Calculated properties

tantalum nitride (11-20) [P-62m]/titanium dioxide (100) [P4_2/mnm] interface; r²SCAN+rVV10; shortest distance across: 1.99 Å
CoPtNi2Al4 in P4mm, Ir substituting for Co, 1 in 4; AM05; density of states within about 0.4 eV of the Fermi level: 0.428 states/eV per atom; net spin moment of the cell: 0.002 μB; largest spin moment on one atom: 0.000 μB
GdNaSe2 in R-3m, absolute temperature 600 K; r²SCAN+rVV10; median speed (heat carriers along the best direction): 1.4 km/s; median lifetime (heat carriers along the best direction): 5.5 ps
NiMnV4O12 in C2; r²SCAN+U; elastic constant (C11): 107 GPa; elastic constant (C12): 46.9 GPa; elastic constant (C13): 43.2 GPa; elastic constant (C22): 87.8 GPa; elastic constant (C23): 37.3 GPa; elastic constant (C33): 115 GPa
Al17O21N3 in P1, iron-on-aluminum substitution, 1a site at (0.0, 1.0, 0.51); r²SCAN with HSE06 band edges; zero phonon line (electron capture at charge 0): 3.19 eV; relaxation energy (electron capture at charge 0): 0.98 eV; mean phonon energy (electron capture at charge 0): 88 meV; lower bound on the Huang Rhys factor (electron capture at charge 0): 11.2; classical barrier to nonradiative capture (electron capture at charge 0): 1.25 eV; emission peak if radiative (electron capture at charge 0): 2.21 eV
AgCuAl2O4 in P-6m2; r²SCAN shifted to the HSE06 gap; refractive index at long wavelengths: 2.17; electronic permittivity: 4.69; refractive index at 589 nm: 2.26; birefringence at long wavelengths: 0.163; birefringence at 589 nm: 0.213; onset of direct absorption at 1 per μm: 3.56 eV
wurtzite-derived WZn3N4, nitrogen self-interstitial; DD-RSH-CAM (remark: further charges may be stable); transition level above valence band (0/-1): 3.01 eV; transition level below conduction band (0/-1): 1.20 eV; transition level above valence band (-1/-3): 4.19 eV; transition level below conduction band (-1/-3): 0.02 eV
ordered Si0.75Ge0.25C in P3m1; PET-MAD-S 1.6 (machine-learned potential); volume: 10.7 Å³ per atom